According to r2SCAN meta-GGA, Lu₂Ag in I4/mmm, No. 139 has a conventional cell volume (6 atoms) of 148.3 Å³ and a volume per atom of 24.71 Å³. According to SCAN, SrSiN₂ in Cmce, No. 64 has a conventional cell volume (32 atoms) of 435.5 Å³.